DFT results

[r2SCAN] C14 ScFe2 (space group P63/mmc): colour parameter L* = 80, redness (a*) = 0.00, CIE 1976 b* coordinate = 4, chroma C* = 4
[HSE06] K4Ge2O[B4O8(OH)]2 (space group C2/c): calculated smallest direct gap = 6.24 eV, calculated band gap with SOC = 6.24 eV
[SCAN] ThCr2Si2-type BaPd2As2: formation energy = -0.85 eV/atom
[r2SCAN with HSE06 band edges] Mg5(BO3)3F (space group Pnma), Cl on the O site, site 8d at 0.01 0.14 0.81: zero-phonon line (ZPL) for hole capture at q = -1 = 4.83 eV, reorganisation energy λ for hole capture by a centre of charge -1 = 1.99 eV, average phonon energy ⟨ħω⟩ for hole trapping at a defect of charge -1 = 113 meV, lower limit on the Huang–Rhys factor for hole capture by a center of charge -1 = 17.6, classical barrier height Eb for nonradiative h⁺ capture at q = -1 = 1.01 eV, Eem (radiative h⁺ capture, initial charge -1) = 2.84 eV
[r2SCAN+D3(BJ)] Cu2SnGeO6 (space group Pmm2), -0.5% biaxial strain in the (001) plane: longest Sn bond length in the first coordination shell = 1.982 angstrom, εzz (z normal to the (001) plane) = 0.393 %
[r2SCAN+rVV10] CsPuSnTe3 (space group P21/m): hull distance = 11 meV/atom, crystal binding energy relative to isolated atoms = 3.64 eV/atom, crystal density = 5.89 g/cm^3, ΔEf with SOC = -1.039 eV/atom
[r2SCAN] Ti4AgAl5 (space group P4/mmm): shear modulus of elasticity = 67.1 GPa, modulus of elasticity in tension = 170 GPa, Poisson ratio (ν) = 0.26, crystal density = 4.48 g/cm^3, bulk modulus B = 119 GPa, universal elastic anisotropy (AU) = 1.0
[r2SCAN+rVV10] non-crystalline SiO2-B2O3 (molar ratio 78:22) (remark: a learned potential made the glass): Born effective charge averaged over B atoms = 2.23 e, Born effective charge averaged over O atoms = -1.56 e, Born effective charge averaged over Si atoms = 3.20 e